Compound & Symmetry & Theory & Result \\
\hline
TiNbSi4 & No. 22 & r²SCAN & unit cell volume 342.8 Å³; number of atoms in the cell 24; volume per atom 14.28 Å³ \\
LiTa7O12 & No. 162 & r²SCAN & unit-cell volume (20 atoms) 230.8 Å³; volume per atom 11.54 Å³ \\